We ran DFT-r2SCAN on VMnRuIr intermetallic in F4̄3m, cubic and found that its energy above hull is 8 meV/atom, its cohesive energy is 5.75 eV/atom, its states at Fermi level is 0.27 per eV per atom, its unenhanced Sommerfeld coefficient is 2.52 mJ/(mol K²), its density is 12.12 g/cm³ and its formation energy with spin-orbit coupling is -0.414 eV/atom.
We ran DFT-r2SCAN on La2ZrPd9 in P4/mmm and found that its energy above hull is 4 meV/atom, its cohesive energy is 5.03 eV/atom, its states at Fermi level is 0.22 per eV per atom, its unenhanced Sommerfeld coefficient is 6.2 mJ/(mol K²) and its density is 10.4 g/cm³.
When In₄PbBi₃ intermetallic in I4/mcm, tetragonal is calculated with r2SCAN+rVV10, the energy above hull is 53 meV/atom, the cohesive energy is 2.64 eV/atom, the states at Fermi level is 0.41 per eV per atom, the unenhanced Sommerfeld coefficient is 7.84 mJ/(mol K²), the density is 9.23 g/cm³ and the formation energy with spin-orbit coupling is 0.017 eV/atom.
When La₄MgIn₃ intermetallic in I4/mmm, tetragonal is calculated with DFT-r2SCAN, the energy above hull is 36 meV/atom, the cohesive energy is 3.60 eV/atom, the states at Fermi level is 0.86 per eV per atom, the unenhanced Sommerfeld coefficient is 16.24 mJ/(mol K²) and the density is 6.16 g/cm³.
When Sc₂TiRu₃ intermetallic in P4/mmm, tetragonal is calculated with DFT-r2SCAN, the energy above hull is 4 meV/atom, the cohesive energy is 5.94 eV/atom, the states at Fermi level is 0.58 per eV per atom, the unenhanced Sommerfeld coefficient is 8.28 mJ/(mol K²) and the density is 7.82 g/cm³.
When Mo₂NiRh intermetallic in Pmmn, orthorhombic is calculated with DFT-r2SCAN, the energy above hull is 24 meV/atom, the cohesive energy is 5.43 eV/atom, the states at Fermi level is 0.62 per eV per atom, the unenhanced Sommerfeld coefficient is 5.88 mJ/(mol K²) and the density is 10.71 g/cm³.
When ScCo₃B₂ (scandium cobalt boride) in P6/mmm, hexagonal is calculated with DFT-r2SCAN, the energy above hull is 7 meV/atom, the cohesive energy is 5.56 eV/atom, the states at Fermi level is 0.33 per eV per atom, the unenhanced Sommerfeld coefficient is 4.62 mJ/(mol K²) and the density is 6.67 g/cm³.
When ZrZnIn₂ intermetallic in P4/mmm, tetragonal is calculated with DFT-r2SCAN, the energy above hull is 7 meV/atom, the cohesive energy is 3.34 eV/atom, the states at Fermi level is 0.25 per eV per atom, the unenhanced Sommerfeld coefficient is 2.36 mJ/(mol K²) and the density is 8.02 g/cm³.
When Zr6Cr7 in C2/m is calculated with DFT-r2SCAN, the energy above hull is 126 meV/atom, the cohesive energy is 4.38 eV/atom, the states at Fermi level is 0.89 per eV per atom, the unenhanced Sommerfeld coefficient is 27.2 mJ/(mol K²) and the density is 6.40 g/cm³.
When Rh₂CuIn intermetallic in P4/mmm, tetragonal is calculated with DFT-r2SCAN, the energy above hull is 75 meV/atom, the cohesive energy is 4.49 eV/atom, the states at Fermi level is 0.80 per eV per atom, the unenhanced Sommerfeld coefficient is 7.60 mJ/(mol K²) and the density is 10.94 g/cm³.
When La4AuTe3 in Cmmm is calculated with r2SCAN+rVV10, the energy above hull is 23 meV/atom, the cohesive energy is 5.11 eV/atom, the states at Fermi level is 0.71 per eV per atom, the unenhanced Sommerfeld coefficient is 13.44 mJ/(mol K²), the density is 7.15 g/cm³ and the formation energy with spin-orbit coupling is -1.582 eV/atom.
We ran DFT-r2SCAN on Ba₂MgGa₃ intermetallic in Imm2, orthorhombic and found that its energy above hull is 62 meV/atom, its cohesive energy is 2.80 eV/atom, its states at Fermi level is 0.38 per eV per atom, its unenhanced Sommerfeld coefficient is 5.28 mJ/(mol K²) and its density is 4.64 g/cm³.
We ran DFT-r2SCAN on Ti₄Pt₅Al intermetallic in P4/mmm, tetragonal and found that its energy above hull is 107 meV/atom, its cohesive energy is 5.99 eV/atom, its states at Fermi level is 0.70 per eV per atom, its unenhanced Sommerfeld coefficient is 16.6 mJ/(mol K²), its density is 12.77 g/cm³ and its formation energy with spin-orbit coupling is -0.905 eV/atom.
When Ce2TiPdAs2O2 in P-4m2 is calculated with DFT-r2SCAN, the energy above hull is 0.0 meV/atom, the cohesive energy is 5.76 eV/atom, the states at Fermi level is 0.26 per eV per atom, the unenhanced Sommerfeld coefficient is 4.88 mJ/(mol K²) and the density is 6.98 g/cm³.
When BaPt₃In₂ intermetallic in P6/mmm, hexagonal is calculated with DFT-r2SCAN, the energy above hull is 6 meV/atom, the cohesive energy is 4.73 eV/atom, the states at Fermi level is 0.28 per eV per atom, the unenhanced Sommerfeld coefficient is 3.90 mJ/(mol K²), the density is 12.14 g/cm³ and the formation energy with spin-orbit coupling is -0.716 eV/atom.
When Zr₆MnAs₂ (zirconium manganese arsenide) in P6̄2m, hexagonal is calculated with DFT-r2SCAN, the energy above hull is 50 meV/atom, the cohesive energy is 5.50 eV/atom, the states at Fermi level is 0.61 per eV per atom, the unenhanced Sommerfeld coefficient is 12.87 mJ/(mol K²) and the density is 6.98 g/cm³.
We ran DFT-r2SCAN on MgRh3In2 in P-3m1 and found that its energy above hull is 0.0 meV/atom, its cohesive energy is 4.41 eV/atom, its states at Fermi level is 0.24 per eV per atom, its unenhanced Sommerfeld coefficient is 3.36 mJ/(mol K²) and its density is 9.81 g/cm³.
When TiCuGeAs in P4/nmm, tetragonal is calculated with DFT-r2SCAN, the energy above hull is 72 meV/atom, the cohesive energy is 4.29 eV/atom, the states at Fermi level is 0.21 per eV per atom, the unenhanced Sommerfeld coefficient is 2.00 mJ/(mol K²) and the density is 7.09 g/cm³.
When Sc₂HBr₃ in C2/m, monoclinic is calculated with r2SCAN+rVV10, the energy above hull is 64 meV/atom, the cohesive energy is 4.03 eV/atom, the states at Fermi level is 0.26 per eV per atom, the unenhanced Sommerfeld coefficient is 3.60 mJ/(mol K²) and the density is 3.91 g/cm³.
We ran DFT-r2SCAN on YRh2Sb in P21/m and found that its energy above hull is 74 meV/atom, its cohesive energy is 5.19 eV/atom, its states at Fermi level is 0.45 per eV per atom, its unenhanced Sommerfeld coefficient is 4.28 mJ/(mol K²), its density is 9.13 g/cm³ and its formation energy with spin-orbit coupling is -0.795 eV/atom.
When BaMg₃Zn intermetallic in P2₁/m, monoclinic is calculated with DFT-r2SCAN, the energy above hull is 62 meV/atom, the cohesive energy is 1.79 eV/atom, the states at Fermi level is 0.60 per eV per atom, the unenhanced Sommerfeld coefficient is 7.00 mJ/(mol K²) and the density is 3.24 g/cm³.
When Ba₄Mg₃Al intermetallic in P4/mmm, tetragonal is calculated with DFT-r2SCAN, the energy above hull is 62 meV/atom, the cohesive energy is 2.17 eV/atom, the states at Fermi level is 0.78 per eV per atom, the unenhanced Sommerfeld coefficient is 14.72 mJ/(mol K²) and the density is 3.35 g/cm³.
When Zr₂RuCu intermetallic in P4/mmm, tetragonal is calculated with DFT-r2SCAN, the energy above hull is 52 meV/atom, the cohesive energy is 5.78 eV/atom, the states at Fermi level is 0.73 per eV per atom, the unenhanced Sommerfeld coefficient is 6.92 mJ/(mol K²) and the density is 8.32 g/cm³.
When Sc₆Co₂Ru intermetallic in Immm, orthorhombic is calculated with DFT-r2SCAN, the energy above hull is 56 meV/atom, the cohesive energy is 4.68 eV/atom, the states at Fermi level is 0.57 per eV per atom, the unenhanced Sommerfeld coefficient is 11.97 mJ/(mol K²) and the density is 4.80 g/cm³.
We ran DFT-r2SCAN on ErNiP (erbium nickel phosphide) in P6₃/mmc, hexagonal and found that its energy above hull is 0.0 meV/atom, its states at Fermi level is 0.42 per eV per atom, its unenhanced Sommerfeld coefficient is 2.97 mJ/(mol K²) and its density is 8.72 g/cm³.
When YZr₆Sn₄ intermetallic in R3̄m, rhombohedral is calculated with DFT-r2SCAN, the energy above hull is 82 meV/atom, the cohesive energy is 5.24 eV/atom, the states at Fermi level is 0.83 per eV per atom, the unenhanced Sommerfeld coefficient is 21.6 mJ/(mol K²), the density is 7.13 g/cm³ and the formation energy with spin-orbit coupling is -0.573 eV/atom.
We ran DFT-r2SCAN on SrMgAg2Zn2 in P-3m1 and found that its energy above hull is 24 meV/atom, its cohesive energy is 2.26 eV/atom, its states at Fermi level is 0.40 per eV per atom, its unenhanced Sommerfeld coefficient is 5.64 mJ/(mol K²) and its density is 5.85 g/cm³.
We ran DFT-r2SCAN on BaNi₆As₂ (barium nickel arsenide) in P4/mmm, tetragonal and found that its energy above hull is 83 meV/atom, its cohesive energy is 4.31 eV/atom, its states at Fermi level is 0.81 per eV per atom, its unenhanced Sommerfeld coefficient is 17.28 mJ/(mol K²) and its density is 7.46 g/cm³.
We ran r2SCAN+rVV10 on AmI₄ (americium iodide) in P1̄, triclinic and found that its energy above hull is 28 meV/atom, its cohesive energy is 2.74 eV/atom, its states at Fermi level is 0.20 per eV per atom, its unenhanced Sommerfeld coefficient is 2.35 mJ/(mol K²), its density is 6.04 g/cm³ and its formation energy with spin-orbit coupling is -1.060 eV/atom.
We ran DFT-r2SCAN on SrAg₅Ga₂ intermetallic in Immm, orthorhombic and found that its energy above hull is 71 meV/atom, its cohesive energy is 2.88 eV/atom, its states at Fermi level is 0.39 per eV per atom, its unenhanced Sommerfeld coefficient is 7.44 mJ/(mol K²) and its density is 7.80 g/cm³.
When Zr₄CN₃ in R3̄m, rhombohedral is calculated with DFT-r2SCAN, the energy above hull is 14 meV/atom, the cohesive energy is 7.32 eV/atom, the states at Fermi level is 0.29 per eV per atom, the unenhanced Sommerfeld coefficient is 5.52 mJ/(mol K²) and the density is 7.05 g/cm³.
When Ca₃Pt₂Ga₃ intermetallic in Cmcm, orthorhombic is calculated with DFT-r2SCAN, the energy above hull is 25 meV/atom, the cohesive energy is 4.13 eV/atom, the states at Fermi level is 0.55 per eV per atom, the unenhanced Sommerfeld coefficient is 10.40 mJ/(mol K²), the density is 6.89 g/cm³ and the formation energy with spin-orbit coupling is -0.855 eV/atom.